r2SCAN gives Zr3Ni2PtAl3 (P-62m) a Vzz(Zr) of -3.58 ×10²¹ V/m², a ηQ(Zr) of 0.95, an unsigned quadrupole coupling constant (QCC) of Zr of 15.2 MHz, a highest NQR transition frequency for Zr of 4.07 MHz, a Vzz(Ni) of 2.38 ×10²¹ V/m² and a ηQ(Ni) of 0.00.
r2SCAN+rVV10 gives a HfNCl/BiITe heterobilayer an adhesion energy of 11.34 meV/Å², an interlayer distance of 3.575 angstrom and an interface dipole potential step of -0.074 eV.
r2SCAN gives ordered Hf0.875Ti0.125O2 (P1) (remark: signs depend on the cell's orientation) a piezoelectric strain coefficient d31 of 0.4 pC/N, a piezoelectric strain coefficient d32 of 0.5 pC/N, a piezoelectric strain coefficient d33 of 2.0 pC/N, a piezoelectric strain coefficient d34 of 11.1 pC/N, a piezoelectric strain coefficient d35 of -5.4 pC/N and a piezoelectric strain coefficient d36 of -1.1 pC/N.
rVV10 predicts that Ca3 S4 Sb2 Te2 (R-3m) (biaxially strained by +0.75% in the (0001) plane) has a lowest q = 0 optical phonon frequency ν_opt (minus sign if imaginary) of 25.09 cm^-1.
r2SCAN+rVV10 gives amorphous Ge29Sb20Te51 (remark: a learned potential made the glass; its conductivities tend to be high) a κ_min (Cahill-Pohl, 300 K) of 0.27 W/m-K, a high-temperature limit of the Cahill-Pohl minimum thermal conductivity of 0.27 W/m-K, a longitudinal elastic wave speed of 2.41 km s⁻¹ and a transverse sound speed cT of 1.30 km s⁻¹.
r2SCAN+U+rVV10 predicts that CoHPO3·H2O (Pca21) has a second-order elastic constant C44 of 12.4 GPa, a second-order elastic constant C55 of 31.5 GPa and a second-order elastic constant C66 of 27.9 GPa.
r2SCAN gives MgNb8C6As4 (P2/m) an incompressibility of 145 GPa.
HSE06+BSE gives O1 S7 Si4 (P1) (constrained to the Ge4S7O lattice) a binding energy of the lowest zero-momentum exciton of 0.624 eV, a lowest bright exciton energy of 3.417 eV and a refractive index n at 589 nm with electron-hole interaction of 2.368.
r2SCAN+rVV10 with HSE06 band edges predicts that InGaAs2(100) [zincblende (110)] on a CaMg2Sb2(0001) substrate has an Ev(film) - Ev(substrate) of -0.14 eV and an Ec(film) - Ec(substrate) of -0.76 eV.
r2SCAN with HSE06 band edges gives Tm on Zn's site in ZnO (F-43m) (in the growth that favours it most) (remark: further charges may be stable) a formation energy for EF in the middle of the band gap of -0.05 eV.
r2SCAN+rVV10 predicts that RbHoO2(10-14) grown on GaSb(110) has a work of separation per unit area of 0.50 J/m2, a shortest nearest-neighbor distance across the interface of 1.87 angstrom and an interfacial dipole energy of -2.21 eV.
r2SCAN with HSE06 band edges gives magnesium replacing yttrium (Mg_Y) in scheelite-type yttrium orthotantalate a (+/-) transition level above the valence band of 0.99 eV and a (+/-) transition level below the conduction band of 5.06 eV.